First-principles data

1. Au3GeP7 (space group P2_1/m): DFT-r2SCAN second-order elastic constant C46 -10.7 GPa
2. Co4RuSi5 (space group P4/m): DFT-HSE06 density of states within about 0.2 eV of the Fermi energy 0.329 states/eV per atom
3. GaZnBaF7 (space group P2_1/c), fluorine vacancy (V_F), site 4e at 0.02 0.52 0.73: r2SCAN with HSE06 band edges (remark: further charges may be stable) charge-state transition level (+/-) referenced to the VBM 5.33 eV, charge-state transition level (+/-) under the CBM 2.08 eV
4. ordered CuIn0.5Al0.5Se1.5S0.5(0 1 -1) surface (space group P1), Se-terminated, with In beneath, from the bulk band edges: DFT-HSE06 surface electron affinity 4.26 eV
5. UY2K2S6 (space group C2/m): DFT-HSE06 calculated band gap 2.75 eV
6. dolomite MgCaC2O6 (space group R-3), -0.8% uniaxial strain along [11-20]: DFT-PBEsol calculated minimum direct band gap 5.478 eV
7. Sn2MgSr (space group Pnma): DFT-r2SCAN bare conduction-electron plasma energy Ep 1.83 eV, lowest bare plasma energy over all polarisations 1.03 eV, lowest plasmon energy 11.74 eV, solar-weighted absorptance of an optically thick sample 48 %, daylight transmission at 10 nm thickness 18 %, energy width ΔE of the hyperbolic window 0.00 eV
8. Be3ZnRbF9 (space group P-6c2): DFT-r2SCAN K0 53 GPa
9. ordered ZnSb0.5As0.5 (space group Pca2_1): DFT-r2SCAN volume 21.8 Å³/atom
10. CsLi2Cl3 (space group Pbcn): r2SCAN+rVV10 electron effective mass along the b axis 0.41 mₑ, conduction-band effective mass along a 0.42 mₑ, conduction-band effective mass along c 0.44 mₑ
11. a-Zr0.7La0.3O1.13N0.48 in contact with 4H-SiC: r2SCAN with hybrid band edges (remark: a learned potential made the glass) valence band offset (barrier for holes) 1.132 eV
12. LiRb5SOTe (space group P4mm): SevenNet-l3i5 (machine-learned potential) lowest Γ-point phonon frequency excluding acoustic modes (imaginary reported as negative) 15.45 1/cm
13. CuMg9O10 (space group C2/m): DFT-r2SCAN (remark: has imaginary modes; without LO-TO splitting) top zone-centre optical mode 663 1/cm
14. Sc5GeTe4 (space group I4/m): DFT-r2SCAN shear modulus 38 GPa, Young's modulus E 95 GPa
15. monoclinic ZrO2 (space group P21/c), Mg on Zr's site next to interstitial F: DFT-r2SCAN (remark: Mg_Zr–F_i(-1) can rearrange into a lower defect; Mg_Zr–F_i can rearrange into a lower defect) metastable charge-state transition level (-/2-) referenced to the VBM 1.33 eV
16. MgAs4 (space group P4_12_12), sulfur-on-arsenic substitution (S_As), site 8b at 0.02 0.9 0.13: r2SCAN with HSE06 band edges charge-state transition level (+/0) referenced to the VBM 0.93 eV, charge-state transition level (+/0) under the CBM 0.54 eV, charge-state transition level (0/-) referenced to the VBM 1.29 eV, charge-state transition level (0/-) under the CBM 0.18 eV